Computed values

compound, symmetry, functional, remark, net magnetic moment [μB per formula unit]
Tl2HfBr6, Fm-3m, r²SCAN+rVV10, -, 0.00
intermetallic Li3Pb, Fm-3m, r²SCAN, -, 0.00
scandium iron telluride Sc6FeTe2, P-62m, r²SCAN, -, 2.16
titanium tantalum niobium oxide Ti2TaNbO8, Immm, MS2, another spin order may be lower, 1.60
intermetallic LaCoRhPt3, Imma, r²SCAN, not the ground state, 2.77
Sr3Ir2O7, I4/mmm, r²SCAN, -, 0.00
NaNiF2, P4/mmm, r²SCAN, -, 0.00
SrLaTiMoO6, Pmmm, r²SCAN, -, 0.00
CuMg4Zn4Be6AlTe16, I-4, r²SCAN, -, 0.00
CsTb3Ni2Cu6Si6As2, P-4m2, r²SCAN, 4f moments left out, 0.00
thallium manganese telluride Tl2Mn3Te6, C2/m, r²SCAN, -, 11.17
potassium antimonide KSb, C222_1, HSEsol, -, 0.00
TiReS4, P-3m1, rev-vdW-DF2, -, 0.00
zirconium titanium sulfide Zr5Ti9S28, C2/m, r²SCAN+rVV10, -, 0.00
Mn3FeSi4, R3, PBEsol, -, 2.69
copper(II) nitrate (Cu(NO3)2), P2_1/c, r²SCAN+rVV10, -, 0.00